DFT results

* S2 Se2 Sn1 Tl4 (P-1): r2SCAN+rVV10 total magnetic moment per atom 0.00 Bohr magnetons per atom
* In1 Li1 Se4 Zn2 (Pc): DFT (r2SCAN) mean atomic volume 24.4 Å3/atom